First-principles data

Calculations on C17H11Cl6NO4 [P-1, triclinic] with r²SCAN+rVV10 yield a zz component of the N electric-field-gradient tensor in its principal axis system of -6.28 ×10²¹ V/m², an EFG asymmetry parameter η at the N site of 0.26, a size of the N NMR quadrupolar coupling C_Q of 3.11 MHz and a highest zero-field quadrupole resonance frequency of the N nuclei of 2.53 MHz.
With DFT-r2SCAN, we obtain for Cu10ZnFe4Sn5S20 [I-42m, tetragonal] a zz component of the Zn electric-field-gradient tensor in its principal axis system of 0.59 ×10²¹ V/m², an EFG asymmetry parameter η at the Zn site of 0.01, a size of the Zn NMR quadrupolar coupling C_Q of 1.75 MHz and a highest zero-field quadrupole resonance frequency of the Zn nuclei of 0.526 MHz.
Calculations on Hf2Ni2Ga [P4/mbm, tetragonal] with DFT-r2SCAN yield a zz component of the Hf electric-field-gradient tensor in its principal axis system of 17.9 ×10²¹ V/m², an EFG asymmetry parameter η at the Hf site of 0.64, a size of the Hf NMR quadrupolar coupling C_Q of 1457 MHz, a highest zero-field quadrupole resonance frequency of the Hf nuclei of 299 MHz, a zz component of the Ni electric-field-gradient tensor in its principal axis system of 5.79 ×10²¹ V/m² and an EFG asymmetry parameter η at the Ni site of 0.58.
With DFT-r2SCAN, we obtain for NaLaMgTeO6 [P21/m] a zz component of the Na electric-field-gradient tensor in its principal axis system of -0.67 ×10²¹ V/m², an EFG asymmetry parameter η at the Na site of 0.60, a size of the Na NMR quadrupolar coupling C_Q of 1.70 MHz, a highest zero-field quadrupole resonance frequency of the Na nuclei of 0.897 MHz, a zz component of the La electric-field-gradient tensor in its principal axis system of -8.20 ×10²¹ V/m² and an EFG asymmetry parameter η at the La site of 0.11.
Calculations on Ti5Ge3 [P6_3/mcm, hexagonal] with DFT-r2SCAN yield a zz component of the Ge electric-field-gradient tensor in its principal axis system of 7.75 ×10²¹ V/m², an EFG asymmetry parameter η at the Ge site of 0.69, a size of the Ge NMR quadrupolar coupling C_Q of 36.7 MHz and a highest zero-field quadrupole resonance frequency of the Ge nuclei of 5.88 MHz.
With r²SCAN+rVV10, we obtain for Ga2GePo [I-42d] a zz component of the Ga electric-field-gradient tensor in its principal axis system of -13.5 ×10²¹ V/m², an EFG asymmetry parameter η at the Ga site of 0.48, a size of the Ga NMR quadrupolar coupling C_Q of 55.7 MHz, a highest zero-field quadrupole resonance frequency of the Ga nuclei of 28.9 MHz, a zz component of the Ge electric-field-gradient tensor in its principal axis system of -0.82 ×10²¹ V/m² and an EFG asymmetry parameter η at the Ge site of 0.00.
Calculations on CaVP2O7 [P21/c] with r²SCAN+U yield a zz component of the Ca electric-field-gradient tensor in its principal axis system of 4.39 ×10²¹ V/m², an EFG asymmetry parameter η at the Ca site of 0.20, a size of the Ca NMR quadrupolar coupling C_Q of 4.33 MHz, a highest zero-field quadrupole resonance frequency of the Ca nuclei of 0.924 MHz, a zz component of the V electric-field-gradient tensor in its principal axis system of -0.92 ×10²¹ V/m² and an EFG asymmetry parameter η at the V site of 0.74.
Calculations on Mg5Pt6Sb [Immm, orthorhombic] with DFT-r2SCAN yield a zz component of the Sb electric-field-gradient tensor in its principal axis system of 6.28 ×10²¹ V/m², an EFG asymmetry parameter η at the Sb site of 0.77, a size of the Sb NMR quadrupolar coupling C_Q of 82.5 MHz and a highest zero-field quadrupole resonance frequency of the Sb nuclei of 22.7 MHz.
Calculations on Cu3AsTe4 [Pmn2_1, orthorhombic] with r²SCAN+rVV10 yield a zz component of the As electric-field-gradient tensor in its principal axis system of -0.59 ×10²¹ V/m², an EFG asymmetry parameter η at the As site of 0.71, a size of the As NMR quadrupolar coupling C_Q of 4.44 MHz and a highest zero-field quadrupole resonance frequency of the As nuclei of 2.40 MHz.
Calculations on SrLaCu10 [Pmmm] with DFT-r2SCAN yield a zz component of the Sr electric-field-gradient tensor in its principal axis system of 7.46 ×10²¹ V/m², an EFG asymmetry parameter η at the Sr site of 0.10, a size of the Sr NMR quadrupolar coupling C_Q of 55.0 MHz, a highest zero-field quadrupole resonance frequency of the Sr nuclei of 9.16 MHz, a zz component of the La electric-field-gradient tensor in its principal axis system of 11.7 ×10²¹ V/m² and an EFG asymmetry parameter η at the La site of 0.01.
Calculations on Sr2Pt4In3Bi [P-4m2, tetragonal] with DFT-r2SCAN yield a zz component of the Sr electric-field-gradient tensor in its principal axis system of -1.00 ×10²¹ V/m², an EFG asymmetry parameter η at the Sr site of 0.20, a size of the Sr NMR quadrupolar coupling C_Q of 7.34 MHz, a highest zero-field quadrupole resonance frequency of the Sr nuclei of 1.22 MHz, a zz component of the Bi electric-field-gradient tensor in its principal axis system of -20.7 ×10²¹ V/m² and an EFG asymmetry parameter η at the Bi site of 0.00.
Calculations on double perovskite Ba2CaTeO6 with DFT-r2SCAN yield a zz component of the Ba electric-field-gradient tensor in its principal axis system of 0.00 ×10²¹ V/m², a zz component of the Ca electric-field-gradient tensor in its principal axis system of 0.00 ×10²¹ V/m², a zz component of the Te electric-field-gradient tensor in its principal axis system of 0.00 ×10²¹ V/m², a zz component of the O electric-field-gradient tensor in its principal axis system of 9.60 ×10²¹ V/m², an EFG asymmetry parameter η at the O site of 0.00 and a size of the O NMR quadrupolar coupling C_Q of 5.94 MHz.
With DFT-r2SCAN, we obtain for SrIn4 [I4/mmm, tetragonal] a zz component of the Sr electric-field-gradient tensor in its principal axis system of 1.38 ×10²¹ V/m², an EFG asymmetry parameter η at the Sr site of 0.00, a size of the Sr NMR quadrupolar coupling C_Q of 10.2 MHz and a highest zero-field quadrupole resonance frequency of the Sr nuclei of 1.70 MHz.
Calculations on KTaSiS5 [P-1] with DFT-r2SCAN yield a zz component of the K electric-field-gradient tensor in its principal axis system of 0.51 ×10²¹ V/m², an EFG asymmetry parameter η at the K site of 0.70, a size of the K NMR quadrupolar coupling C_Q of 0.749 MHz, a highest zero-field quadrupole resonance frequency of the K nuclei of 0.404 MHz, a zz component of the Ta electric-field-gradient tensor in its principal axis system of 11.6 ×10²¹ V/m² and an EFG asymmetry parameter η at the Ta site of 0.17.
With r²SCAN+rVV10, we obtain for NaMgTeI [P3m1, trigonal] a zz component of the Na electric-field-gradient tensor in its principal axis system of -0.034 ×10²¹ V/m², an EFG asymmetry parameter η at the Na site of 0.00, a size of the Na NMR quadrupolar coupling C_Q of 0.084 MHz, a highest zero-field quadrupole resonance frequency of the Na nuclei of 0.042 MHz, a zz component of the Mg electric-field-gradient tensor in its principal axis system of 0.111 ×10²¹ V/m² and an EFG asymmetry parameter η at the Mg site of 0.00.
Calculations on Mg3Ir3Ga2B [P-62m, hexagonal] with DFT-r2SCAN yield a zz component of the Mg electric-field-gradient tensor in its principal axis system of -0.40 ×10²¹ V/m², an EFG asymmetry parameter η at the Mg site of 0.71, a size of the Mg NMR quadrupolar coupling C_Q of 1.93 MHz, a highest zero-field quadrupole resonance frequency of the Mg nuclei of 0.535 MHz, a zz component of the Ga electric-field-gradient tensor in its principal axis system of 13.6 ×10²¹ V/m² and an EFG asymmetry parameter η at the Ga site of 0.00.